Calculated properties

crystal  symmetry  functional  volume of the unit cell (4 atoms) [Å³]
CNNb2  P4/mmm, #123  r²SCAN  43.92